Crystal & Space group & Theory & r2SCAN band gap at room temperature [eV] \\
\hline
Lu$_4$Hf$_3$O$_{12}$ & P$\bar{1}$ & DFT (r2SCAN) & 4.21 \\